First-principles data

Task: estimate the r2SCAN+rVV10 result for GaSe in C2/m (at 300 K).
Answer: frequency below which heat is carried in 100 nm grains (50%) 55 cm-1 and frequency below which heat is carried in 100 nm grains (90%) 104 cm-1

Q: What does r2SCAN+U give for MnTe6O13 in No. 148 (at 300 K)?
A: The frequency below which heat is carried in 100 nm grains (50%) is 33 cm-1 and the frequency below which heat is carried in 100 nm grains (90%) is 225 cm-1.

Q: What does r2SCAN give for Gd3MgAlS7 in P63 (at 300 K)?
A: The frequency below which heat is carried in 100 nm grains (50%) is 43 cm-1 and the frequency below which heat is carried in 100 nm grains (90%) is 174 cm-1.

Q: What does r2SCAN+rVV10 give for Ba4OCl6 in No. 186 (at 300 K)?
A: The frequency below which heat is carried in 100 nm grains (50%) is 35 cm-1 and the frequency below which heat is carried in 100 nm grains (90%) is 113 cm-1.

Task: estimate the r2SCAN result for SrPdIrO6 in P-31c (at 600 K).
Answer: frequency below which heat is carried in 100 nm grains (50%) 70 cm-1 and frequency below which heat is carried in 100 nm grains (90%) 200 cm-1

Q: What does r2SCAN give for LaAuSn in F-43m (at 300 K)?
A: The frequency below which heat is carried in 100 nm grains (50%) is 43 cm-1 and the frequency below which heat is carried in 100 nm grains (90%) is 132 cm-1.

Task: estimate the r2SCAN result for Cu3Cs4F10 in No. 5 (at 300 K).
Answer: frequency below which heat is carried in 100 nm grains (50%) 31 cm-1 and frequency below which heat is carried in 100 nm grains (90%) 86 cm-1

Q: What does r2SCAN give for Y2Si2O7 in Pnma (at 600 K)?
A: The frequency below which heat is carried in 100 nm grains (50%) is 74 cm-1 and the frequency below which heat is carried in 100 nm grains (90%) is 199 cm-1.

Task: estimate the r2SCAN result for Pd17Se15 in No. 221 (at 600 K).
Answer: frequency below which heat is carried in 100 nm grains (50%) 29 cm-1 and frequency below which heat is carried in 100 nm grains (90%) 111 cm-1

Task: estimate the r2SCAN result for Hf2K2O5 in No. 52 (at 300 K).
Answer: frequency below which heat is carried in 100 nm grains (50%) 62 cm-1 and frequency below which heat is carried in 100 nm grains (90%) 420 cm-1

Task: estimate the r2SCAN+rVV10 result for PbCl2-type BaBrCl in Pnma (at 300 K).
Answer: frequency below which heat is carried in 100 nm grains (50%) 32 cm-1 and frequency below which heat is carried in 100 nm grains (90%) 93 cm-1

Q: What does r2SCAN+rVV10 give for GaMnSe3 in No. 36 (at 600 K)?
A: The frequency below which heat is carried in 100 nm grains (50%) is 54 cm-1 and the frequency below which heat is carried in 100 nm grains (90%) is 101 cm-1.

Task: estimate the r2SCAN result for Rh2Ba3O9 in No. 167 (at 300 K).
Answer: frequency below which heat is carried in 100 nm grains (50%) 57 cm-1 and frequency below which heat is carried in 100 nm grains (90%) 228 cm-1

Task: estimate the r2SCAN+rVV10 result for TaCuAg2Te4 in No. 111 (at 300 K).
Answer: frequency below which heat is carried in 100 nm grains (50%) 26 cm-1 and frequency below which heat is carried in 100 nm grains (90%) 52 cm-1

Q: What does r2SCAN give for Ag2LaO4 in No. 15 (at 300 K)?
A: The frequency below which heat is carried in 100 nm grains (50%) is 72 cm-1 and the frequency below which heat is carried in 100 nm grains (90%) is 156 cm-1.

Q: What does r2SCAN give for GaPd2Zr2Sb in No. 122 (at 300 K)?
A: The frequency below which heat is carried in 100 nm grains (50%) is 84 cm-1 and the frequency below which heat is carried in 100 nm grains (90%) is 146 cm-1.